## Fe₆₁B₂₉Ti₁₀ metallic glass
r²SCAN results
remark: a learned potential made the glass; this method failed its lab check
phononic thermal conductivity kph at 300 K: 0.84 W/m·K

## Co₈₅Hf₁₅ metallic glass
r²SCAN results
remark: a learned potential made the glass; this method failed its lab check
phononic thermal conductivity kph at 300 K: 0.69 W/m·K

## amorphous Ni75P15Mo10
r²SCAN results
remark: a learned potential made the glass; this method failed its lab check
phononic thermal conductivity kph at 300 K: 0.87 W/m·K

## Co₈₁B₁₀Mo₉ metallic glass
r²SCAN results
remark: a learned potential made the glass; this method failed its lab check
phononic thermal conductivity kph at 300 K: 0.94 W/m·K